DFT results

We ran LDA on PtNi6CuAl8 in Pmmm and found that its volume of the unit cell (Z = 1) is 190.5 Å³.

We ran CHGNet 0.3.0 (machine-learned potential) on tetragonal Co2Fe5MnNi2 in P4/mmm and found that its unit cell volume (10 atoms) is 113.1 Å³.

We ran RPBE on trigonal AlAs3GaIn in P3m1 and found that its conventional cell volume (6 atoms) is 158.0 Å³.

We ran MACE-MPA-0+D3(BJ) (machine-learned potential) on trigonal AlAsO4 in P3_121 and found that its cell volume (Z = 3) is 251.0 Å³.

When orthorhombic Ga2MgO4 in Cmcm is calculated with PBEsol, the unit cell volume (Z = 4) is 264.0 Å³ and the volume per atom is 9.430 Å³.

When orthorhombic LiNa2Se4U in Fmmm is calculated with r2SCAN, the cell volume is 1548 Å³ and the number of formula units Z is 8.

We ran PBEsol on rhombohedral AgInSe2 in R-3m and found that its unit cell volume (hexagonal axes, 12 atoms) is 260.0 Å³.

We ran r2SCAN on NaZrMnH6 in P4/nmm and found that its unit cell volume (Z = 2) is 154.6 Å³ and its volume per atom is 8.590 Å³.

When orthorhombic IrRu3 in Imm2 is calculated with PET-OMAD-S (machine-learned potential), the volume of the conventional unit cell (Z = 2) is 107.8 Å³ and the volume per atom is 13.48 Å³.

We ran PBEsol on cubic BiF6LiRb2 in Fm-3m and found that its volume of the unit cell is 652.2 Å³ and its number of atoms in the cell is 40.

When ilmenite-type O3TiZn in R-3 is calculated with r2SCAN, the cell volume V (hexagonal axes, 30 atoms) is 310.6 Å³ and the volume per atom is 10.35 Å³.

When TbMn6Ge6 in P6/mmm is calculated with r2SCAN, the conventional cell volume (Z = 1) is 189.7 Å³.

We ran r2SCAN on B2 AlPd in Pm-3m and found that its volume of the conventional unit cell (Z = 1) is 28.42 Å³.

When MgBe2(CN2)3 in P-3c1 is calculated with r2SCAN, the volume of the unit cell is 273.1 Å³ and the number of atoms in the cell is 24.

We ran PBEsol on rock-salt PbTe in Fm-3m and found that its unit-cell volume is 267.1 Å³ and its number of atoms in the cell is 8.

When rhombohedral La3Pd2Pt7 in R-3m is calculated with PET-OMat-S (machine-learned potential), the cell volume V (hexagonal axes, 36 atoms) is 704.7 Å³.

We ran LDA on tetragonal OPb2SnSr in P4/mmm and found that its unit cell volume (Z = 1) is 122.0 Å³.

We ran optB86b-vdW on weissbergite (TlSbS2) in P-1 and found that its unit cell volume is 428.2 Å³ and its number of formula units Z is 4.

We ran rigid-ion Morse (force field) on Ba2ZrGeO6 in Fm-3m and found that its unit cell volume is 529.4 Å³ and its number of atoms in the cell is 40.

When trigonal Cd2SSnTe2 in P-3m1 is calculated with r2SCAN, the cell volume V (6 atoms) is 159.9 Å³ and the volume per atom is 26.65 Å³.

We ran PBEsol on hexagonal AlP3Y2 in P-6m2 and found that its unit cell volume (6 atoms) is 122.6 Å³.

We ran LDA on tetragonal Al4As2InN3 in I-4m2 and found that its unit cell volume (Z = 2) is 295.7 Å³.

When orthorhombic B3InN3P in Amm2 is calculated with r2SCAN, the cell volume V (Z = 2) is 231.8 Å³.

When hexagonal In2Sb in P6_3/mmc is calculated with r2SCAN, the unit-cell volume (6 atoms) is 163.4 Å³.